BaMgH4 in Cmcm | r2SCAN meta-GGA | unit-cell volume (24 atoms): 323.5 Å³
CsCl-type ZnY | PW91 | unit cell volume (2 atoms): 45.37 Å³